Pb₄Ir₄Eu₃ (#217) was studied in PBE+U, where its volume of the conventional unit cell equals 575.3 Å³ and its number of formula units Z equals 2.
Within DFT-r2SCAN, GaZn₂CuS₄ (#31) is found to have a volume of the conventional unit cell (16 atoms) of 305.6 Å³.
cubic zirconium(IV) oxide was studied in vdW-DF-cx, where its unit cell volume (12 atoms) equals 130.8 Å³.
Within PBEsol+D3, LiNaS₂ (#156) is found to have a unit cell volume of 147.7 Å³ and a number of formula units Z of 2.
K₂N₂O₅ (#1) was studied in DFT-r2SCAN, where its cell volume equals 149.8 Å³, its number of atoms in the cell equals 9 and its volume per atom equals 16.65 Å³.
Within MACE-MPA-0 (machine-learned potential), CuAgInSn (P3m1) is found to have a unit cell volume of 89.91 Å³ and a number of atoms in the cell of 4.
Within HSEsol, In5SnSb3Te (P1) is found to have a unit cell volume of 344.2 Å³ and a number of formula units Z of 1.
CdGeBi₂ (#115) was studied in PET-MAD-S 1.6 (machine-learned potential), where its unit cell volume (Z = 1) equals 116.2 Å³.
Al₅Cu₂NiRh₂ (#8) was studied in r²SCAN+rVV10, where its unit cell volume equals 278.2 Å³, its number of atoms in the cell equals 20 and its volume per atom equals 13.91 Å³.
C6H8CdI2N4 (C2/c) was studied in r²SCAN+rVV10, where its unit cell volume (Z = 4) equals 1130 Å³.
Within r²SCAN+rVV10, Rb₂Mn₂C₁₂O₁₂·2H₂O (#14) is found to have a unit-cell volume (68 atoms) of 753.4 Å³.
KNaTeBr6 (P312) was studied in r²SCAN+rVV10, where its unit cell volume equals 313.8 Å³ and its number of formula units Z equals 1.
Within DFT-r2SCAN, Sr2Mg3S5 (Pmn21) is found to have a cell volume (40 atoms) of 989.2 Å³ and a volume per atom of 24.73 Å³.
CuAgSrSi₂ (#119) was studied in DFT-HSE06, where its unit cell volume equals 189.7 Å³ and its number of atoms in the cell equals 10.
tetradymite Bi₂Te₂S was studied in PBE+D3(BJ), where its cell volume (hexagonal axes, 15 atoms) equals 459.2 Å³.
Within PET-OMAD-S (machine-learned potential), zinc-blende cadmium(II) selenide is found to have a unit cell volume of 225.2 Å³ and a number of atoms in the cell of 8.
alpha-Sn (Fd-3m) was studied in DFT (LDA), where its cell volume V (8 atoms) equals 268.7 Å³.
K₃SiH₇ (#127) was studied in DFT-r2SCAN, where its unit cell volume equals 304.4 Å³ and its number of formula units Z equals 2.
Cu₂Cs₃I (#123) was studied in DFT-r2SCAN, where its cell volume V equals 261.7 Å³ and its number of atoms in the cell equals 6.
Within DFT-r2SCAN, Ga₃AlZn₂Se₈ (#166) is found to have a cell volume (hexagonal axes, 42 atoms) of 909.1 Å³ and a volume per atom of 21.65 Å³.
L12 NiFe₃ was studied in CHGNet 0.3.0 (machine-learned potential), where its unit cell volume (Z = 1) equals 45.97 Å³.
Within DFT-PBEsol, Zn₄Li₄P₃N (#215) is found to have a unit cell volume (12 atoms) of 167.3 Å³.
GaMnGe (#129) was studied in DFT-PBEsol, where its cell volume V (Z = 2) equals 86.57 Å³.
Within DFT-r2SCAN, tellurium(VI) oxide (#52) is found to have a unit cell volume (Z = 4) of 207.2 Å³.